Calculations on CdSiP2 (space group I-42d) with r²SCAN yield a unit cell volume (16 atoms) of 339.4 Å³.